First-principles data

Calculations on the (001) face of Hf2IrN2 (hafnium iridium nitride) (space group I4/mmm) with r²SCAN yield a work function of 2.13 eV. With LDA, we obtain for a nanosheet of TiSnSSe3 (remark: doubtful) a work function of 6.04 eV.